| Crystal | Symmetry | Functional | Remark | Result |
|---|---|---|---|---|
| antiperovskite Ca3SnO | Pm-3m | r2SCAN with spin–orbit coupling | The undoped crystal's own electrons and holes change the coefficient by 10 μV/K or more up to 10¹⁸ per cm³ at 300 K, up to 10¹⁹ at 600 K and up to 10¹⁹ at 900 K, and the second set's often at heavier doping and lower temperature too. Those values hang on the gap, and on giving electrons and holes the same relaxation time. r2SCAN usually makes a gap too narrow. HSE06 gives these bands a gap of 0.23 eV | intrinsic Seebeck coefficient at 300 K -26 μV K⁻¹; intrinsic Seebeck coefficient at 600 K -12 μV K⁻¹; intrinsic Seebeck coefficient at 900 K 2 μV K⁻¹ |
| K2Mg5Sn3 | I4/mmm, no. 139 | r2SCAN with spin–orbit coupling | The undoped crystal's own electrons and holes change the coefficient by 10 μV/K or more up to 10²¹ per cm³ at 300 K, up to 10²¹ at 600 K and up to 10²¹ at 900 K, and the second set's often at heavier doping and lower temperature too. Those values, of which some even have their sign reversed, hang on the overlap, and on giving electrons and holes the same relaxation time. r2SCAN can close a real gap. HSE06 gives these bands no gap | thermopower S (undoped, a direction, 300 K) -1 μV K⁻¹; thermopower S (undoped, a direction, 600 K) -31 μV K⁻¹; thermopower S (undoped, a direction, 900 K) -47 μV K⁻¹; intrinsic Scc(300 K) 66 μV K⁻¹; intrinsic Scc(600 K) 49 μV K⁻¹ |
| Hg2ZnS3 | P3m1 | HSE06 with spin–orbit coupling | - | intrinsic Seebeck coefficient at 600 K -592 μV K⁻¹; intrinsic Seebeck coefficient at 900 K -395 μV K⁻¹ |
| Cu2MoTe4 | I-42m, no. 121 | r2SCAN with spin–orbit coupling | The undoped crystal's own electrons and holes change the coefficient by 10 μV/K or more up to 10¹⁹ per cm³ at 600 K and up to 10²⁰ at 900 K, and the second set's often at heavier doping and lower temperature too. Those values hang on the gap, and on giving electrons and holes the same relaxation time. r2SCAN usually makes a gap too narrow. HSE06 gives these bands a gap of 0.71 eV | intrinsic Seebeck coefficient at 300 K 293 μV K⁻¹; intrinsic Seebeck coefficient at 600 K 174 μV K⁻¹; intrinsic Seebeck coefficient at 900 K 141 μV K⁻¹ |
| NbSe2Br2 | P-1, no. 2 | r2SCAN with spin–orbit coupling | The undoped crystal's own electrons and holes change the coefficient by 10 μV/K or more up to 10¹⁸ per cm³ at 900 K, and the second set's often at heavier doping and lower temperature too. Those values hang on the gap, and on giving electrons and holes the same relaxation time. r2SCAN usually makes a gap too narrow. HSE06 gives these bands a gap of 1.84 eV | intrinsic Seebeck coefficient at 600 K -300 μV K⁻¹; intrinsic Seebeck coefficient at 900 K -246 μV K⁻¹ |
| gallium(III) arsenide | P4_2/mnm, no. 136 | r2SCAN with spin–orbit coupling | The undoped crystal's own electrons and holes change the coefficient by 10 μV/K or more up to 10¹⁸ per cm³ at 900 K, and the second set's often at heavier doping and lower temperature too. Those values hang on the gap, and on giving electrons and holes the same relaxation time. r2SCAN usually makes a gap too narrow. HSE06 gives these bands a gap of 1.24 eV | thermopower S (undoped, a direction, 600 K) -404 μV K⁻¹; thermopower S (undoped, a direction, 900 K) -294 μV K⁻¹; intrinsic Scc(600 K) -384 μV K⁻¹; intrinsic Scc(900 K) -290 μV K⁻¹ |
| NdRuAsO | P4/nmm | r2SCAN with spin–orbit coupling | The undoped crystal's own electrons and holes change the coefficient by 10 μV/K or more up to 10²¹ per cm³ at 300 K, up to 10²¹ at 600 K and up to 10²¹ at 900 K, and the second set's often at heavier doping and lower temperature too. Those values hang on the overlap, and on giving electrons and holes the same relaxation time. r2SCAN can close a real gap. In the DFT code and without spin-orbit coupling, HSE06 gives these bands no gap | thermopower S (undoped, a direction, 300 K) 3 μV K⁻¹; thermopower S (undoped, a direction, 600 K) 4 μV K⁻¹; thermopower S (undoped, a direction, 900 K) 5 μV K⁻¹; intrinsic Scc(300 K) -17 μV K⁻¹; intrinsic Scc(600 K) -14 μV K⁻¹; intrinsic Scc(900 K) -10 μV K⁻¹ |
| Sr2ZnAs2 | Cmc2_1, no. 36 | HSE06 with spin–orbit coupling | - | intrinsic Seebeck coefficient at 600 K -466 μV K⁻¹; intrinsic Seebeck coefficient at 900 K -312 μV K⁻¹ |
| Nb3B2 | P4/mbm | r2SCAN with spin–orbit coupling | The undoped crystal's own electrons and holes change the coefficient by 10 μV/K or more up to 10²¹ per cm³ at 300 K, up to 10²¹ at 600 K and up to 10²¹ at 900 K, and the second set's often at heavier doping and lower temperature too. Those values hang on the overlap, and on giving electrons and holes the same relaxation time. r2SCAN can close a real gap | thermopower S (undoped, a direction, 300 K) 2 μV K⁻¹; thermopower S (undoped, a direction, 600 K) 5 μV K⁻¹; thermopower S (undoped, a direction, 900 K) 8 μV K⁻¹; intrinsic Scc(300 K) 9 μV K⁻¹; intrinsic Scc(600 K) 13 μV K⁻¹; intrinsic Scc(900 K) 14 μV K⁻¹ |
| BaGaSnH | P3m1 | r2SCAN with spin–orbit coupling | The undoped crystal's own electrons and holes change the coefficient by 10 μV/K or more up to 10¹⁸ per cm³ at 600 K and up to 10¹⁹ at 900 K, and the second set's often at heavier doping and lower temperature too. Those values hang on the gap, and on giving electrons and holes the same relaxation time. r2SCAN usually makes a gap too narrow. HSE06 gives these bands a gap of 0.69 eV | thermopower S (undoped, a direction, 300 K) -303 μV K⁻¹; thermopower S (undoped, a direction, 600 K) -189 μV K⁻¹; thermopower S (undoped, a direction, 900 K) -142 μV K⁻¹; intrinsic Scc(300 K) -326 μV K⁻¹; intrinsic Scc(600 K) -181 μV K⁻¹; intrinsic Scc(900 K) -188 μV K⁻¹ |
| Y2SnSe4 | C2/m, no. 12 | HSE06 with spin–orbit coupling | - | intrinsic thermopower along the most conductive direction at 600 K -22 μV K⁻¹; intrinsic thermopower along the most conductive direction at 900 K -58 μV K⁻¹; intrinsic S at T = 600 K along the principal axis with the second-largest σ -245 μV K⁻¹; intrinsic S at T = 900 K along the principal axis with the second-largest σ -147 μV K⁻¹; Seebeck coefficient α without doping (third most conductive axis, T = 600 K) -131 μV K⁻¹; Seebeck coefficient α without doping (third most conductive axis, T = 900 K) -139 μV K⁻¹ |
| BaSn2O3 | Imma | HSE06 with spin–orbit coupling | - | intrinsic Seebeck coefficient at 600 K -157 μV K⁻¹; intrinsic Seebeck coefficient at 900 K -104 μV K⁻¹ |
| Sr3TeSe2 | P-3m1 | r2SCAN with spin–orbit coupling | - | thermopower S (undoped, a direction, 900 K) -390 μV K⁻¹; intrinsic Scc(900 K) -1111 μV K⁻¹ |
| AgCu2NbSe4 | P-42m, no. 111 | HSE06 with spin–orbit coupling | - | intrinsic Scc(900 K) 579 μV K⁻¹ |
| Sb3AsS6 | Pmc2_1, no. 26 | r2SCAN with spin–orbit coupling | The undoped crystal's own electrons and holes change the coefficient by 10 μV/K or more up to 10¹⁸ per cm³ at 900 K, and the second set's often at heavier doping and lower temperature too. Those values hang on the gap, and on giving electrons and holes the same relaxation time. r2SCAN usually makes a gap too narrow. HSE06 gives these bands a gap of 1.42 eV | intrinsic Seebeck coefficient at 600 K -532 μV K⁻¹; intrinsic Seebeck coefficient at 900 K -371 μV K⁻¹ |
| palladium hexafluoroantimonate | P-1, no. 2 | r2SCAN with spin–orbit coupling | The undoped crystal's own electrons and holes change the coefficient by 10 μV/K or more up to 10¹⁹ per cm³ at 600 K and up to 10²⁰ at 900 K, and the second set's often at heavier doping and lower temperature too. Those values, of which some even have their sign reversed, hang on the gap, and on giving electrons and holes the same relaxation time. r2SCAN usually makes a gap too narrow. HSE06 gives these bands a gap of 2.87 eV; The holes are so heavy that they may hop rather than move in bands, which the calculation assumes | intrinsic thermopower along the most conductive direction at 600 K -690 μV K⁻¹; intrinsic thermopower along the most conductive direction at 900 K -489 μV K⁻¹; intrinsic S at T = 600 K along the principal axis with the second-largest σ 534 μV K⁻¹; intrinsic S at T = 900 K along the principal axis with the second-largest σ 390 μV K⁻¹; Seebeck coefficient α without doping (third most conductive axis, T = 600 K) -256 μV K⁻¹; Seebeck coefficient α without doping (third most conductive axis, T = 900 K) -147 μV K⁻¹ |
| potassium nickel(IV) periodate | P312, no. 149 | r2SCAN with spin–orbit coupling | The holes are so heavy that they may hop rather than move in bands, which the calculation assumes | intrinsic Seebeck coefficient at 900 K -290 μV K⁻¹ |
| Cu3Mg2SbO6 | R-3c | r2SCAN with spin–orbit coupling | The undoped crystal's own electrons and holes change the coefficient by 10 μV/K or more up to 10¹⁸ per cm³ at 900 K, and the second set's often at heavier doping and lower temperature too. Those values hang on the gap, and on giving electrons and holes the same relaxation time. r2SCAN usually makes a gap too narrow. HSE06 gives these bands a gap of 2.50 eV | thermopower S (undoped, a direction, 900 K) -333 μV K⁻¹; intrinsic Scc(900 K) -781 μV K⁻¹ |
| SnSe3 | P2_1/m, no. 11 | HSE06 with spin–orbit coupling | - | intrinsic thermopower along the most conductive direction at 300 K -5 μV K⁻¹; intrinsic S at T = 300 K along the principal axis with the second-largest σ 32 μV K⁻¹; intrinsic S at T = 600 K along the principal axis with the second-largest σ 57 μV K⁻¹; intrinsic S at T = 900 K along the principal axis with the second-largest σ 69 μV K⁻¹ |
| Yb4Mg4Fe3H22 | P-43m | HSE06 with spin–orbit coupling | - | intrinsic Seebeck coefficient at 900 K -775 μV K⁻¹ |
| Pd3Bi2S2 | C2/m, no. 12 | HSE06 with spin–orbit coupling | - | intrinsic thermopower along the most conductive direction at 300 K -2 μV K⁻¹; intrinsic thermopower along the most conductive direction at 600 K -6 μV K⁻¹; intrinsic thermopower along the most conductive direction at 900 K -9 μV K⁻¹; intrinsic S at T = 300 K along the principal axis with the second-largest σ -9 μV K⁻¹; intrinsic S at T = 600 K along the principal axis with the second-largest σ -15 μV K⁻¹; intrinsic S at T = 900 K along the principal axis with the second-largest σ -18 μV K⁻¹ |
| RhSbS4 | C2/m, no. 12 | r2SCAN with spin–orbit coupling | The undoped crystal's own electrons and holes change the coefficient by 10 μV/K or more up to 10¹⁸ per cm³ at 900 K, and the second set's often at heavier doping and lower temperature too. Those values hang on the gap, and on giving electrons and holes the same relaxation time. r2SCAN usually makes a gap too narrow. HSE06 gives these bands a gap of 1.69 eV | intrinsic thermopower along the most conductive direction at 600 K 609 μV K⁻¹; intrinsic thermopower along the most conductive direction at 900 K 444 μV K⁻¹; intrinsic S at T = 900 K along the principal axis with the second-largest σ -317 μV K⁻¹; Seebeck coefficient α without doping (third most conductive axis, T = 600 K) 402 μV K⁻¹; Seebeck coefficient α without doping (third most conductive axis, T = 900 K) 487 μV K⁻¹ |
| ordered Mg0.5Hg0.5Se | Pmn2_1, no. 31 | r2SCAN with spin–orbit coupling | The undoped crystal's own electrons and holes change the coefficient by 10 μV/K or more up to 10¹⁸ per cm³ at 900 K, and the second set's often at heavier doping and lower temperature too. Those values hang on the gap, and on giving electrons and holes the same relaxation time. r2SCAN usually makes a gap too narrow. HSE06 gives these bands a gap of 1.28 eV | thermopower S (undoped, a direction, 600 K) -321 μV K⁻¹; thermopower S (undoped, a direction, 900 K) -256 μV K⁻¹; undoped thermopower at 600 K with ∇T along b -693 μV K⁻¹; undoped thermopower at 900 K with ∇T along b -487 μV K⁻¹; intrinsic Scc(600 K) -566 μV K⁻¹; intrinsic Scc(900 K) -370 μV K⁻¹ |
| BiIn2S4 | Imma, no. 74 | HSE06 with spin–orbit coupling | - | intrinsic Scc(300 K) -2 μV K⁻¹; intrinsic Scc(600 K) -2 μV K⁻¹; intrinsic Scc(900 K) -3 μV K⁻¹ |
| γ-diindium triselenide | - | r2SCAN with spin–orbit coupling | - | intrinsic Seebeck coefficient at 900 K -767 μV K⁻¹ |
| ordered GeTe0.5S0.5 | P2_1/m, no. 11 | r2SCAN with spin–orbit coupling | The undoped crystal's own electrons and holes change the coefficient by 10 μV/K or more up to 10¹⁸ per cm³ at 600 K and up to 10¹⁹ at 900 K, and the second set's often at heavier doping and lower temperature too. Those values hang on the gap, and on giving electrons and holes the same relaxation time. r2SCAN usually makes a gap too narrow. HSE06 gives these bands a gap of 0.83 eV | Seebeck coefficient α without doping (third most conductive axis, T = 300 K) 432 μV K⁻¹ |
| La3BO3N2 | Pnma, no. 62 | r2SCAN with spin–orbit coupling | - | thermopower S (undoped, a direction, 900 K) -808 μV K⁻¹; undoped thermopower at 900 K with ∇T along b -702 μV K⁻¹; intrinsic Scc(900 K) -348 μV K⁻¹ |
| Rb3Au7 | Cmmm | r2SCAN with spin–orbit coupling | The undoped crystal's own electrons and holes change the coefficient by 10 μV/K or more up to 10²¹ per cm³ at 300 K, up to 10²¹ at 600 K and up to 10²¹ at 900 K, and the second set's often at heavier doping and lower temperature too. Those values, of which some even have their sign reversed, hang on the overlap, and on giving electrons and holes the same relaxation time. r2SCAN can close a real gap. HSE06 gives these bands no gap | thermopower S (undoped, a direction, 300 K) -9 μV K⁻¹; thermopower S (undoped, a direction, 600 K) -17 μV K⁻¹; thermopower S (undoped, a direction, 900 K) -22 μV K⁻¹; undoped thermopower at 300 K with ∇T along b 9 μV K⁻¹; undoped thermopower at 600 K with ∇T along b 19 μV K⁻¹; undoped thermopower at 900 K with ∇T along b 27 μV K⁻¹ |
| wurtzite gallium(III) antimonide | P6_3mc, no. 186 | HSE06 with spin–orbit coupling | - | intrinsic Seebeck coefficient at 300 K -228 μV K⁻¹; intrinsic Seebeck coefficient at 600 K -237 μV K⁻¹; intrinsic Seebeck coefficient at 900 K -214 μV K⁻¹ |
| ordered BaTe0.5Se0.5 | Pmmn, no. 59 | r2SCAN with spin–orbit coupling | - | intrinsic Seebeck coefficient at 900 K -468 μV K⁻¹ |
| Ba2GaGeN | P2_1/m, no. 11 | r2SCAN with spin–orbit coupling | The undoped crystal's own electrons and holes change the coefficient by 10 μV/K or more up to 10¹⁹ per cm³ at 300 K, up to 10²⁰ at 600 K and up to 10²⁰ at 900 K, and the second set's often at heavier doping and lower temperature too. Those values hang on the gap, and on giving electrons and holes the same relaxation time. r2SCAN usually makes a gap too narrow. HSE06 gives these bands a gap of 0.37 eV | intrinsic Seebeck coefficient at 300 K 127 μV K⁻¹; intrinsic Seebeck coefficient at 600 K 79 μV K⁻¹; intrinsic Seebeck coefficient at 900 K 56 μV K⁻¹ |
| La2Cu2O2SeS | P4mm, no. 99 | r2SCAN with spin–orbit coupling | - | intrinsic Seebeck coefficient at 900 K -378 μV K⁻¹ |